{"compound": "monoclinic Sr2ZnTeO6", "space_group": "C2/m, monoclinic", "method": "r2SCAN meta-GGA", "unit cell volume [Å³]": 251.4, "number of formula units Z": 2}
{"compound": "monoclinic Ni2Au2Se5", "space_group": "P2/m, monoclinic", "method": "r2SCAN+rVV10", "conventional cell volume [Å³]": 389.7, "number of formula units Z": 2, "volume per atom [Å³]": 21.65}
{"compound": "KTe3O6F", "space_group": "R-3", "method": "r2SCAN meta-GGA", "unit cell volume (hexagonal axes, Z = 6) [Å³]": 1095, "volume per atom [Å³]": 16.59}
{"compound": "tetragonal N2O3", "space_group": "P-42_1m, tetragonal", "method": "r2SCAN+rVV10", "volume of the conventional unit cell (Z = 2) [Å³]": 181.6}
{"compound": "tetragonal ScGa6AlN8", "space_group": "P-42m, tetragonal", "method": "GGA-PBEsol", "unit-cell volume [Å³]": 185.5, "number of formula units Z": 1}
{"compound": "cubic Li3Zn", "space_group": "Fm-3m, cubic", "method": "r2SCAN meta-GGA", "cell volume [Å³]": 261.8, "number of formula units Z": 4, "volume per atom [Å³]": 16.36}
{"compound": "Ta4CN", "space_group": "C2/m", "method": "HISS", "conventional cell volume [Å³]": 160.6, "number of atoms in the cell": 12}
{"compound": "SnSiC2", "space_group": "P3m1", "method": "GGA-PBEsol", "unit cell volume [Å³]": 156.7, "number of atoms in the cell": 12}